First-principles data

Formula & Symmetry & System & Theory & Volume [Å³/atom] \\
\hline
Mg2YPd3 & P4/mmm & - & PET-MAD-S 1.6 (machine-learned potential) & 17.8 \\
C15H15Br2NO4 & P-1 & - & r²SCAN+rVV10 & 10.7 \\
SrZn2Ga & Amm2 & - & r2SCAN & 21.8 \\
W3MoS3Se5 & P3m1 & (0001)-plane biaxial strain: +1% & rVV10 & 20.6 \\
Pb2SnTiO6 & Fm-3m & (001)-plane biaxial strain: +1.5% & SevenNet-l3i5 (machine-learned potential) & 13.5 \\
Sc2NaInSe4 & P2/m & - & PET-MAD-S 1.6 (machine-learned potential) & 24.4 \\
Ti2Se3 & R-3c & - & PBEsol & 19.8 \\
Na2InAlSeS3 & P1 & - & PBEsol & 25.0 \\